* MnCo3Ga4 in P4/mmm: r²SCAN magnetic moment 2.17 μB/formula unit
* Fe2PdPtTe8 in C2/m: GAM (remark: another spin order may be lower) magnetic moment 2.48 μB/formula unit
* YbCrTeO6 in P-42_1m: r2SCAN+U magnetic moment 0.00 μB/formula unit
* CoFe3O6 in Cm: r²SCAN magnetic moment 1.0 μB/formula unit
* Ho5Tm3Ir2Al2 in F-43m: r²SCAN (remark: 4f moments left out) magnetic moment 0.00 μB/formula unit
* K2SnP2 in Ibam: r2SCAN+rVV10 magnetic moment 0.00 μB/formula unit
* Ra3SnS in Pnma: r²SCAN magnetic moment 0.00 μB/formula unit
* half-Heusler ErNiBi: HSE06 (remark: other calculations of this phase find no net moment) magnetic moment 3.00 μB/formula unit
* urusovite CuAlO(AsO4): r²SCAN magnetic moment 0.00 μB/formula unit
* BeAl3As3Te in R3m: r²SCAN magnetic moment 0.00 μB/formula unit
* dicobalt silicide in Fm-3m: PBEsol (remark: other calculations of this phase find no net moment) magnetic moment 0.51 μB/formula unit
* Zr3Pb in Pm-3m: PBE magnetic moment 0.00 μB/formula unit
* Nb7Ge in P4/nmm: r²SCAN magnetic moment 0.00 μB/formula unit
* BaPbTi2O6 in Amm2: r2SCANh magnetic moment 0.00 μB/formula unit
* Fe4RhPd4 in I4/mmm: r²SCAN magnetic moment 15.23 μB/formula unit
* CsK2MnF7 in P4/mbm: PBE+U (remark: another spin order may be lower) magnetic moment 3.00 μB/formula unit
* LiRh2Sn in Fm-3m: PBE magnetic moment 0.00 μB/formula unit
* TlGaO2 in I-42d: r²SCAN magnetic moment 0.00 μB/formula unit
* VB2O4 in P2_1/c: r2SCAN+U magnetic moment 0.00 μB/formula unit
* HfV2S4Se2 in P-3m1: LDA (remark: another spin order may be lower) magnetic moment 1.18 μB/formula unit
* LiSrH2F in P4/mmm: r²SCAN magnetic moment 0.00 μB/formula unit
* SrHS(OH) in P2_1/m: r2SCAN+rVV10 magnetic moment 0.00 μB/formula unit
* NpCuSbO in P4/nmm: LDA (remark: another spin order may be lower) magnetic moment 3.25 μB/formula unit
* Al2RhTa3O6F12 in P-3: r2SCAN+rVV10 magnetic moment 0.00 μB/formula unit
* KZnN in I4/mmm: r²SCAN magnetic moment 0.00 μB/formula unit
* RbW3O8 in P-3m1: r²SCAN magnetic moment 0.00 μB/formula unit
* VPd14Sn in P4/mmm: r²SCAN magnetic moment 1.04 μB/formula unit
* tetragonal triuranium silicide: vdW-DF3-opt2 magnetic moment 0.00 μB/formula unit
* Fe3RhB2 in Fmm2: r²SCAN magnetic moment 8.01 μB/formula unit
* Li24FeNb7O32 in R3m: r²SCAN (remark: the magnetic order is undecided) magnetic moment 3.00 μB/formula unit
* CaMoO3 in P-1: r2SCAN+rVV10 magnetic moment 0.00 μB/formula unit
* MgNdNi2P2 in P-3m1: PBEsol+SOC (remark: another spin order may be lower) magnetic moment 3.09 μB/formula unit